Simulation summary

Within r²SCAN, dolomite-type SrMgC<sub>2</sub>O<sub>6</sub> (absolute temperature 300 K) is found to have a cubic-to-harmonic force ratio in percent at classical thermal displacements of 13.